Calculated properties

WVN (P3m1) by r²SCAN -> average DOS within approximately ±0.2 eV of the Fermi level 0.726 states/eV per atom, ⟨v$_{F}$⟩ 5.052 10⁵ m/s, ħω_p (directional average) 6.907 eV, ab-plane unscreened plasma frequency 6.671 eV, intraband plasma frequency ω$_{p}$ (E ∥ c) 7.356 eV, ⟨ρλ⟩ (orientational average) 5.751 10⁻¹⁶ Ω m²